Compound & Space group & Theory & Result \\
\hline
Cs2AgTaSe4 & Fddd & PET-MAD-S 1.6 (machine-learned potential) & cell volume (64 atoms) 2288 Å³ \\
HfSnO4 & R-3m & SevenNet-0 (machine-learned potential) & volume of the conventional unit cell (hexagonal axes) 201.9 Å³; number of formula units Z 3 \\
Cu2Br13 & P-1 & r2SCAN+rVV10 & unit cell volume 458.6 Å³; number of atoms in the cell 15; volume per atom 30.57 Å³ \\
NbTa3In4O16 & #5 & r2SCAN & conventional cell volume 584.0 Å³; number of atoms in the cell 48; volume per atom 12.17 Å³ \\
In4CuSb4S & #160 & HSE06 & cell volume V (hexagonal axes) 947.2 Å³; number of atoms in the cell 30 \\
Co3In2O8 & C2/m & HSE06 & conventional cell volume (Z = 2) 268.4 Å³; volume per atom 10.32 Å³ \\
Na2GeN2 & #122 & HSE06 & volume of the conventional unit cell (Z = 4) 250.2 Å³ \\
V6PbBa2O18 & #21 & PBEsol & cell volume (54 atoms) 818.8 Å³ \\
ScAlO3 & P21/m & r2SCAN+D3(BJ) & unit cell volume (Z = 2) 117.4 Å³; volume per atom 11.74 Å³ \\
ZrRb2Cl4Br2 & #139 & PET-MAD-S 1.6+D3(BJ) (machine-learned potential) & unit cell volume (18 atoms) 542.8 Å³ \\
Bi2EuCa3O & #107 & r2SCAN+rVV10 & unit-cell volume (14 atoms) 374.9 Å³ \\
FeMoTa2 & #225 & LDA & unit-cell volume 234.9 Å³; number of atoms in the cell 16 \\
CdCs2SeS & #46 & r2SCAN & cell volume (Z = 4) 743.2 Å³ \\
MgInAlO4 & R3m & PBEsol+U & unit cell volume (hexagonal axes) 235.1 Å³; number of atoms in the cell 21 \\
lithium hydroxide (LiOH) & #1 & r2SCAN+rVV10 & unit cell volume 114.0 Å³; number of atoms in the cell 15; volume per atom 7.600 Å³ \\
beryllium carbonate (BeCO3) & #152 & r2SCAN+rVV10 & unit cell volume (15 atoms) 128.6 Å³ \\
AuV & #123 & PBEsol & cell volume 29.71 Å³; number of formula units Z 1 \\
PdCr3N & #221 & LDA & cell volume 53.43 Å³; number of atoms in the cell 5 \\
Ti2N2O & Cc & PBE & volume of the unit cell 212.9 Å³; number of formula units Z 4 \\
CaAlInO4 & P21/m & LDA & unit-cell volume (14 atoms) 165.3 Å³; volume per atom 11.81 Å³ \\
NbZrN2 & #166 & r2SCAN & conventional cell volume (hexagonal axes) 136.3 Å³; number of formula units Z 3 \\
CuAgBrI & #156 & PBEsol & volume of the unit cell 109.3 Å³; number of formula units Z 1; volume per atom 27.33 Å³ \\
Mg2Si2AsP3 & #5 & PET-OMat-S (machine-learned potential) & cell volume V (16 atoms) 349.9 Å³; volume per atom 21.87 Å³ \\
TiTaHfO6 & #44 & MACE-MPA-0 (machine-learned potential) & conventional cell volume 185.9 Å³; number of formula units Z 2 \\